First-principles data

We ran DFT-LDA on GaBP$_2$ (P$\bar{4}$m2, No. 115) and found that its unit-cell volume is 61.48 Å³ and its number of formula units Z is 1.
When MoFeLiO$_4$Cl (P2$_1$/m, No. 11) is calculated with r2SCAN+U, the unit cell volume (Z = 2) is 246.9 Å³.
When MgSrF2 (R-3m) is calculated with DFT (PBEsol), the volume of the unit cell (hexagonal axes) is 225.2 Å³ and the number of atoms in the cell is 12.
When Sb$_2$N$_2$H$_4$Cl$_{12}$ (P1, No. 1) is calculated with r2SCAN+D4, the unit cell volume (20 atoms) is 460.0 Å³.